DFT results

[r2SCAN] La₃RhPd intermetallic (No. 14): cell volume V = 569.8 Å³, number of atoms in the cell = 20, volume per atom = 28.49 Å³
[r2SCAN+D3(BJ)] Be2IBr3 (Cm): cell volume V (12 atoms) = 346.9 Å³
[HISS+SOC] Zn₅S₄Te (No. 160): cell volume V (hexagonal axes) = 636.9 Å³, number of formula units Z = 3
[r2SCAN+rVV10] NiVP2 (P63/mmc): cell volume V (Z = 2) = 101.9 Å³, volume per atom = 12.73 Å³
[r2SCAN+rVV10] KZr₄In₃ intermetallic (No. 115): cell volume V = 455.5 Å³, number of formula units Z = 2
[GAM] TiZr2C2 (Immm): cell volume V = 142.7 Å³, number of atoms in the cell = 10
[SevenNet-l3i5+D3(BJ) (machine-learned potential)] GeTiO₄ (No. 65): cell volume V (Z = 2) = 120.6 Å³
[BEEF-vdW] scheelite lutetium orthoniobate (No. 88): cell volume V (Z = 4) = 297.9 Å³
[r2SCAN+rVV10] C₂O₇S (No. 5): cell volume V = 280.8 Å³, number of formula units Z = 2
[MS2] chalcopyrite cadmium germanium diphosphide: cell volume V (16 atoms) = 360.4 Å³
[PBEsol] ordered CdHf₀.₅Ti₀.₅O₃ (No. 146): cell volume V (hexagonal axes, 30 atoms) = 356.4 Å³
[r2SCAN] MgLi₃B₆C₆ (No. 149): cell volume V = 138.2 Å³, number of atoms in the cell = 16